Computed values

r2SCAN+rVV10 with HSE06 band edges gives monolayer phosphorene on Ag(100) (remark: this method failed a lab check: a barrier's change between two contacts, against spectra) a φBn of 0.342 eV and a φBp of 1.17 eV. r2SCAN predicts that orthorhombic Rh5Ru in Cmmm has an ε2^inter(3 eV) of 18 and an ε2^inter(5 eV) of 3.9. HLE16 gives Mg3Cd3Se2Te4 in Cm a reciprocal of the direction-averaged inverse hole effective mass of 0.545 m₀. HSE06 + SOC predicts that electrons in the conduction band of vacancy-ordered double perovskite caesium hexachloroplatinate has a Seebeck coefficient α for a doping density of 1e+18/cm³ at 900 K of -698 μV/K, a Seebeck coefficient α for a doping density of 1e+19/cm³ at 900 K of -500 μV/K, a Seebeck coefficient α for a doping density of 1e+20/cm³ at 900 K of -303 μV/K and a Seebeck coefficient α for a doping density of 1e+21/cm³ at 900 K of -119 μV/K.